Task: estimate the r²SCAN+U+rVV10 result for CuMnCl<sub>3</sub> (space group C2/m) (temperature: 300).
Answer: four-phonon contribution to the total scattering rate of heat-carrying phonons at 300 K (BTE, r2SCAN+U) 19.3 % and phonon mean free path at 50% cumulative lattice thermal conductivity at 300 K (BTE, r2SCAN+U) 28.7 nm